{"compound": "V2TaN3", "space_group": "R32, rhombohedral", "method": "PET-OMAD-S (machine-learned potential)", "entropy S at T = 298.15 K [J/(mol K)]": 82.86}
{"compound": "BiCuHf", "space_group": "I4/mmm, tetragonal", "method": "r2SCAN+rVV10", "E above hull [meV per atom]": 106, "atomisation energy per atom [eV/atom]": 4.57, "total DOS at the Fermi energy [per eV per atom]": 0.41, "bare electronic specific heat coefficient γ [mJ/(mol K²)]": 2.91, "density [g cm⁻³]": 11.25, "ΔHf (incl. SOC) [eV/atom]": -0.093}
{"compound": "SmSF", "space_group": "P4/nmm, tetragonal", "method": "DFT (r2SCAN)", "50 K vibrational entropy [J/(mol K)]": 5.7, "100 K vibrational entropy [J/(mol K)]": 22.8, "200 K vibrational entropy [J/(mol K)]": 57.3, "298 K vibrational entropy [J/(mol K)]": 83.1, "600 K vibrational entropy [J/(mol K)]": 132.6, "1000 K vibrational entropy [J/(mol K)]": 170.4}
{"compound": "KBiNb2O6", "space_group": "P4mm", "method": "PBEsol+DMFT", "Sommerfeld constant [mJ/(mol K²)]": 13.91}
{"compound": "Fe3Mn13", "space_group": "Amm2, orthorhombic", "method": "DFT (r2SCAN)", "E above hull [meV per atom]": 45, "atomisation energy per atom [eV/atom]": 3.45, "total DOS at the Fermi energy [per eV per atom]": 0.62, "bare electronic specific heat coefficient γ [mJ/(mol K²)]": 23.2, "density [g cm⁻³]": 6.64}
{"compound": "Hf5Si4", "space_group": "P63/mcm, hexagonal", "method": "DFT (r2SCAN)", "E above hull [meV per atom]": 91, "atomisation energy per atom [eV/atom]": 6.37, "total DOS at the Fermi energy [per eV per atom]": 0.36, "bare electronic specific heat coefficient γ [mJ/(mol K²)]": 7.56, "density [g cm⁻³]": 10.54, "ΔHf (incl. SOC) [eV/atom]": -0.760}
{"compound": "YTeO4F", "space_group": "C2/m", "method": "DFT (r2SCAN)", "constant-volume heat capacity at 50 K [J/(mol K)]": 32.2, "constant-volume heat capacity at 100 K [J/(mol K)]": 72.8, "constant-volume heat capacity at 200 K [J/(mol K)]": 115.5, "constant-volume heat capacity at 298 K [J/(mol K)]": 136.5, "constant-volume heat capacity at 600 K [J/(mol K)]": 161.7, "constant-volume heat capacity at 1000 K [J/(mol K)]": 169.4}
{"compound": "Y2ScAs3", "space_group": "P-3m1", "method": "DFT (r2SCAN)", "E above hull [meV per atom]": 15, "atomisation energy per atom [eV/atom]": 5.21, "total DOS at the Fermi energy [per eV per atom]": 0.09, "bare electronic specific heat coefficient γ [mJ/(mol K²)]": 1.26, "density [g cm⁻³]": 5.32}